Simulation summary

formula	space group	case	experiment	method	result
Ba2SmInS5	Cmc21	-	-	r2SCAN+rVV10	number of electrons in occupied 5p states per Ba atom 6.0; centre of gravity of the occupied Ba 5p states with respect to the top of the valence band -11.62 eV; number of electrons in occupied 5d states per Sm atom 1.8; number of electrons in occupied 5s states per In atom 0.9; centre of gravity of the occupied In 5s states with respect to the top of the valence band -6.04 eV; number of electrons in occupied 5p states per In atom 1.6
Hf3AsP2	P6_3/mmc, no. 194	-	-	DFT (r2SCAN)	number of electrons in occupied 5d states per Hf atom 3.1; number of electrons in occupied 4s states per As atom 1.5; normalized first moment of the occupied As 4s projected density of states about E_F -11.94 eV; number of electrons in occupied 4p states per As atom 3.8; normalized first moment of the occupied As 4p projected density of states about E_F -3.93 eV; number of electrons in occupied 3p states per P atom 3.8
Y2SiO4(CO3)	P-1, no. 2	-	-	DFT (r2SCAN)	phonon free energy at 50 K 93 meV atom⁻¹; phonon free energy at 100 K 92 meV atom⁻¹; phonon free energy at 200 K 85 meV atom⁻¹; phonon free energy at 298 K 72 meV atom⁻¹; phonon free energy at 600 K 0.0 meV atom⁻¹; phonon free energy at 1000 K -146 meV atom⁻¹
ScAlBr6	R3, no. 146	temperature: 300	-	r2SCAN+rVV10	largest eigenvalue of κ_lat (r2SCAN, phonon BTE, T = 300 K) 2.64 W/mK; lattice contribution to the thermal conductivity at 300 K (directional average, single isotope per element, r2SCAN + BTE) 1.99 W/mK; four-phonon scattering fraction for heat-carrying modes at 300 K from the Boltzmann transport equation with r2SCAN 10.4 %; cutoff MFP giving half of the total lattice thermal conductivity at 300 K by the BTE with the r2SCAN meta-GGA 23.9 nm; κ_lat along the a axis at 300 K from the phonon Boltzmann equation in r2SCAN 2.64 W/mK; κ_lat,b (300 K, BTE, r2SCAN) 2.64 W/mK
K(H2SeO3)(HSeO3)	P2_1/c, no. 14	-	-	r2SCAN+rVV10	E_exf 25.6 meV/Å^2; per-atom exfoliation energy 40 meV atom⁻¹; single-layer ionisation potential 7.45 eV; electron affinity (EA) of a single layer 2.40 eV
ordered In0.6Al0.2Ga0.2P0.2As0.8	C2, no. 5	-	-	DFT (r2SCAN)	cell volume per atom 25.5 A^3/atom
Ca2Ni2Sn	Immm, no. 71	-	-	DFT (r2SCAN)	abs(C_Q) for Ni 6.48 MHz; highest zero-field quadrupole resonance frequency of the Ni nuclei 3.25 MHz; EFG V_zz (Sn) -5.70 ×10²¹ V/m²; EFG asymmetry (Sn) 0.62
Ni2GeSb	P-6m2, no. 187	-	-	PET-OMat-S (machine-learned potential)	C44 63.75 GPa; ν_H 0.343; isotropic aggregate V_P 4.701 km/s; transverse wave speed c_T in a polycrystalline solid 2.296 km/s; Debye temperature Θ_D from the average sound velocity 305.9 K
LaRu3B2	P6/mmm, no. 191	-	-	hybrid DFT (HSE06)	heat of formation -0.52 eV/atom
LaCo2B2C	I4/mmm, no. 139	-	-	DFT (r2SCAN)	B–C nearest-neighbor distance 1.50 Å; Co–B nearest-neighbor distance 2.14 Å; La–C nearest-neighbor distance 2.62 Å
C12H10Cl2N2	P2_1/c, no. 14	-	-	r2SCAN+rVV10	average volume of carbon atoms by Bader partitioning 9.7 Å3; average volume of hydrogen atoms by Bader partitioning 6.0 Å3; average volume of nitrogen atoms by Bader partitioning 15.6 Å3; average volume of chlorine atoms by Bader partitioning 29.4 Å3
CsCl-type barium telluride	-	(321) surface plane, BaTe-terminated, with BaTe beneath	-	r2SCAN+rVV10	γ_surf 0.50 J/m2
ordered In0.8Al0.2P0.8Sb0.2	Imm2, no. 44	-3% (001) biaxial strain	-	DFT (PBEsol)	cell volume per atom 25.2 A^3/atom
BeMg3S2Te2	R3m, no. 160	-	-	hybrid DFT (HSE06)	heat of formation -1.11 eV/atom
Sr4ZnIn3	P4/mmm, no. 123	(100) surface plane, terminated by 4 Sr, with ZnIn3 beneath	-	DFT (r2SCAN)	work function 2.51 eV
CeRuPO	P4/nmm, no. 129	-	-	DFT (r2SCAN)	hydrostatic bulk modulus 84.4 GPa
Ti2NbMoS8	Pmm2, no. 25	-	-	r2SCAN+rVV10	density of electronic states g(E) within roughly 0.4 eV on either side of the Fermi level 0.376 states/eV per atom
AcCuTe2	P2_1/c, no. 14	-	-	r2SCAN+rVV10	heat of formation -1.19 eV/atom
F-43m ErAuSn(110) on Fd-3m Si(110)	-	-	-	r2SCAN+rVV10	separation work 2.22 J/m2; d_min (film–substrate) 2.47 Å; interface dipole -1.05 eV
ordered Hf0.5Ti0.5As0.5Sb0.5	P3m1, no. 156	P3m1 atomic arrangement with 12% mixed pairs	-	HSE12	density of electronic states g(E) within roughly 0.4 eV on either side of the Fermi level 0.374 states/eV per atom
RbKZnPb	Amm2, no. 38	-	-	DFT (r2SCAN)	abs(C_Q) for K 1.17 MHz; highest zero-field quadrupole resonance frequency of the K nuclei 0.609 MHz; EFG V_zz (Zn) -11.7 ×10²¹ V/m²; EFG asymmetry (Zn) 0.32; abs(C_Q) for Zn 34.5 MHz; highest zero-field quadrupole resonance frequency of the Zn nuclei 10.2 MHz
V2Ru3Si2	R3m, no. 160	-	-	DFT (r2SCAN)	C_abs/V of a small sphere in water (400–700 nm) 6.5 μm²/μm³; C_abs/V of a small sphere in water (700–1350 nm) 1.2 μm²/μm³
ordered Ba0.5Sr0.5RhSi	P4mm, no. 99	-	-	r2SCAN+rVV10	shear modulus G 27.3 GPa; Young's modulus 66.2 GPa; transverse contraction ratio 0.21; volumetric mass density 5.18 g/cm³; hydrostatic bulk modulus 28.3 GPa; universal anisotropy 3.6
1T-PtS2	P-3m1	-	band gap = 0.95 eV (layer-type structure)	M05-2X	computed VBM–CBM gap 3.19 eV
Zn2GaSbSe2	P-3m1, no. 164	-	-	HSE06 with spin-orbit coupling	bandgap calculated using HSE06 with SOC 0.00 eV
Pu2MnH6	Fm-3m, no. 225	-	-	hybrid DFT (HSE06)	computed energy gap for one spin direction 3.28 eV
ordered CsK0.5Rb0.5Te	P-4m2, no. 115	-	-	vdW-DF2	mixing energy relative to CsRbTe and CsKTe in the F-43m structure 0.665 meV atom⁻¹
lithium hexafluoroniobate (LiNbF6)	R-3, no. 148	-	-	r2SCAN+rVV10	cell volume per atom 12.3 A^3/atom
Mg2MnAl3	Cmcm, no. 63	-	-	DFT (r2SCAN)	bulk modulus B 71 GPa
CdCo2Se4	Fd-3m, no. 227	-	-	DFT (r2SCAN)	energy above the hull (EAH) 52 meV atom⁻¹; cohesive energy (E_coh) 3.36 eV/atom; volumetric mass density 6.50 g/cm³
Ba2PbAs2O6	R-3m, no. 166	-	-	r2SCAN shifted to the HSE06 gap	E_onset (direct absorption, α = 1/μm) 4.12 eV; computed absorption edge offset above E_g 0.40 eV; E_onset (direct absorption, α = 10/μm) 4.26 eV; coefficient of direct absorption for 589 nm light 0.00 per μm; theoretical maximum power conversion efficiency of a 0.5 μm thick solar cell from direct absorption 0.0 %
KFeMo2O8	C2/c, no. 15	-	-	r2SCAN+U	phonon free energy at 50 K 67 meV atom⁻¹; phonon free energy at 100 K 64 meV atom⁻¹; phonon free energy at 200 K 51 meV atom⁻¹; phonon free energy at 298 K 31 meV atom⁻¹; phonon free energy at 600 K -69 meV atom⁻¹; phonon free energy at 1000 K -255 meV atom⁻¹